Within r²SCAN, Cu3FeS8 (R-3) is found to have a total magnetic moment per formula unit of 0.00 μB.

Within rSCAN, CoPtFe2 (#47) (remark: another spin order may be lower) is found to have a magnetic moment of 7.97 μB/formula unit.

Within r²SCAN, Ta3C2N (P-3m1) is found to have a net moment of 0.00 μB per formula unit.

Al2MgTe2Se2 (#166) was studied in HSE06+D3, where its magnetic moment equals 0.00 μB per formula unit.

MnBaO2 (#152) was studied in r2SCAN+U, where its net magnetic moment equals 0.00 μB per formula unit.

Zr2LuN3 (#164) was studied in r²SCAN, where its net magnetic moment per formula unit equals 0.00 μB.

Within r²SCAN, MnAc2O2Se2 (#115) is found to have a total magnetic moment per formula unit of 0.00 μB.

WZrSc2O8 (#82) was studied in r²SCAN, where its magnetic moment equals 0.00 μB per formula unit.

Within r²SCAN, Zn4Pd3 (#148) is found to have a magnetic moment per formula unit of 0.00 μB.

Within r²SCAN, HfMnO3 (#161) (remark: not the ground state) is found to have a net moment per formula unit of 5.0 μB.

Ag2Ru (#225) was studied in DFT-LDA (remark: another spin order may be lower), where its magnetic moment per formula unit equals 1.82 μB.

MnSbF8 (#15) was studied in r2SCAN+U (remark: the magnetic order is undecided), where its magnetic moment per formula unit equals 0.00 μB.

Within HSE06+D3(BJ), VSe5 (Cmcm) (remark: other calculations of this phase find no net moment) is found to have a magnetic moment of 0.99 μB/formula unit.

Within r²SCAN, Mn3FeGe3 (P-6c2) is found to have a total magnetic moment per formula unit of 0.00 μB.

Within GGA-PBEsol, SnNi3Pt4 (#139) is found to have a magnetic moment of 1.97 μB per formula unit.

Within r²SCAN, V2NiP2O10 (#14) (remark: other calculations of this phase find no net moment) is found to have a net magnetic moment per formula unit of 4.00 μB.

defect chalcopyrite zinc gallium selenide was studied in r2SCAN+rVV10, where its net magnetic moment per formula unit equals 0.00 μB.

Zr8Mo4O48NP7 (#1) was studied in HSE, where its total magnetic moment equals 0.00 μB per formula unit.

SnCuMg (#129) was studied in r²SCAN, where its total spin moment equals 0.00 μB per formula unit.

AgAuH2S2 (Cmme) was studied in r2SCAN+D4, where its net magnetic moment per formula unit equals 0.00 μB.

Al31ScC16Se8S8 (#1) was studied in r2SCANh, where its magnetic moment equals 0.00 μB per formula unit.

cubic CaVO3 (Pm-3m) was studied in optB88-vdW, where its magnetic moment per formula unit equals 0.33 μB.

IrZrSr2O6 (#12) was studied in AM05 (remark: another spin order may be lower), where its total spin moment equals 0.70 μB/formula unit.

NaInSb2 (Pca21) was studied in r2SCAN+rVV10, where its total magnetic moment equals 0.00 μB/formula unit.

Within r2SCAN+rVV10, Ni2Sb2Se5 (#12) is found to have a magnetic moment of 0.00 μB per formula unit.

YGeN2 (#25) was studied in r²SCAN, where its net moment per formula unit equals 0.00 μB.

Within r2SCAN+U+rVV10, Cu7FeV8O32 (Cm) (remark: the magnetic order is undecided) is found to have a total spin moment per formula unit of 5.00 μB.

Cr2Ag2SiS6 (#12) was studied in r2SCAN+rVV10 (remark: not the ground state), where its net moment equals 6.00 μB/formula unit.

(NO)(CO2)(BF4) (Cm) was studied in r2SCAN+rVV10, where its net magnetic moment equals 0.00 μB/formula unit.

Within GGA-PBEsol, Cr2VO6 (#113) (remark: another spin order may be lower) is found to have a magnetic moment of 5.00 μB/formula unit.

lanthanum fluoride (#59) was studied in HSE, where its magnetic moment equals 0.00 μB/formula unit.

ZrLaN2 (#166) was studied in r2SCAN+rVV10, where its magnetic moment equals 0.00 μB per formula unit.